First-principles data

Q: What does PBE give for TaC/(AlN)_12/GaN (ε = +0%, In at channel plane no. 2) (remark: planes in order from the GaN)?
A: The sheet density is 20.0 10¹²/cm², the mean barrier height is 2.00 eV, the least buckling of a nitride plane is 0.58 Å, the depth of the electron gas is 3.83 Å and the subband splitting is 0.822 eV.